| Compound | Space group | Method | Result |
|---|---|---|---|
| KNaO | P4/nmm | r²SCAN | electron density of states mass 0.39 m_e; effective density of conduction states at 300 K 6e+18 per cm³; distance to the next conduction band 1.38 eV; hole mass 4.4 m_e; hole density of states mass 6.9 m_e; effective density of valence states at 300 K 4.6e+20 per cm³ |
| KCuO2 | Cmcm | r²SCAN | electron density of states mass 3.7 m_e; effective density of conduction states at 300 K 1.8e+20 per cm³; distance to the next conduction band 0.00 eV; hole mass 3.1 m_e; hole density of states mass 7.2 m_e; effective density of valence states at 300 K 4.8e+20 per cm³ |
| PbSbO2Cl | Cmcm | r²SCAN | electron density of states mass 0.34 m_e; effective density of conduction states at 300 K 5.1e+18 per cm³; distance to the next conduction band 0.53 eV; hole mass 1.7 m_e; hole density of states mass 3.2 m_e; effective density of valence states at 300 K 1.4e+20 per cm³ |
| Ga4Sb3As | I-42m | r2SCAN+rVV10 | electron density of states mass 0.067 m_e; effective density of conduction states at 300 K 4.3e+17 per cm³; distance to the next conduction band 0.47 eV; hole mass 0.31 m_e; hole density of states mass 0.99 m_e; effective density of valence states at 300 K 2.5e+19 per cm³ |
| C16H32N6NiO14 | P-1 | r2SCAN+rVV10 | electron density of states mass 8.8 m_e; effective density of conduction states at 300 K 6.5e+20 per cm³; distance to the next conduction band of its spin 0.07 eV; distance to the conduction bottom of the other spin 0.01 eV; hole density of states mass 12 m_e; effective density of valence states at 300 K 9.9e+20 per cm³ |
| Li4HfVO6 | C2 | r2SCAN+U | electron density of states mass 13 m_e; effective density of conduction states at 300 K 1.1e+21 per cm³; distance to the next conduction band of its spin 0.04 eV; hole mass 35 m_e; hole density of states mass 23 m_e; effective density of valence states at 300 K 2.8e+21 per cm³ |
| BaSr4O5 | C2/m | r²SCAN | electron density of states mass 0.77 m_e; effective density of conduction states at 300 K 1.7e+19 per cm³; distance to the next conduction band 1.61 eV; hole mass 2.5 m_e; hole density of states mass 6.3 m_e; effective density of valence states at 300 K 4e+20 per cm³ |
| Si2N3H | Cmc21 | r²SCAN | electron density of states mass 0.46 m_e; effective density of conduction states at 300 K 7.9e+18 per cm³; distance to the next conduction band 0.36 eV; hole mass 2.2 m_e; hole density of states mass 5.9 m_e; effective density of valence states at 300 K 3.6e+20 per cm³ |
| Zn2SeS | P-4m2 | r²SCAN | electron density of states mass 0.17 m_e; effective density of conduction states at 300 K 1.7e+18 per cm³; distance to the next conduction band 1.28 eV; hole mass 0.66 m_e; hole density of states mass 1.5 m_e; effective density of valence states at 300 K 4.7e+19 per cm³ |